We ran r²SCAN on Hf2ZrNi [P4/mmm] and found that its resistivity from phonons at 300 K (in the basal plane) is 47.25 μΩ cm, its resistivity from phonons at 300 K (along c) is 51.70 μΩ cm and its electrons' mean free path at 300 K is 2.806 nm.
When Cu5InTe [#123] is calculated with r²SCAN, the resistivity from phonons at 300 K (in the basal plane) is 13.40 μΩ cm, the resistivity from phonons at 300 K (along c) is 26.10 μΩ cm, the electron-phonon coupling constant λ is 0.277 and the electrons' mean free path at 300 K is 12.42 nm.
When Ag2Al [P-62m] is calculated with r²SCAN, the resistivity from phonons at 300 K (in the basal plane) is 6.150 μΩ cm, the resistivity from phonons at 300 K (along c) is 10.71 μΩ cm, the electron-phonon coupling constant λ is 0.289 and the electrons' mean free path at 300 K is 19.30 nm. Experiment gives Ag2Al (P63/mmc) a resistivity of 29.7 μΩ cm (298 K).
We ran r²SCAN on AuGaN2Zr4 [#187] and found that its resistivity from phonons at 300 K (in the basal plane) is 30.34 μΩ cm, its resistivity from phonons at 300 K (along c) is 104.0 μΩ cm, its electron-phonon coupling constant λ is 0.460 and its electrons' mean free path at 300 K is 5.282 nm.
We ran r²SCAN on NiSbTi [#186] and found that its resistivity from phonons at 300 K (in the basal plane) is 129.3 μΩ cm, its resistivity from phonons at 300 K (along c) is 29.29 μΩ cm, its electron-phonon coupling constant λ is 0.273 and its electrons' mean free path at 300 K is 4.715 nm.